Computed values

At the DFT-r2SCAN level, K4NiO4 (space group I-42m) shows a volume of the conventional unit cell of 434.5 Å³ and a number of atoms in the cell of 18.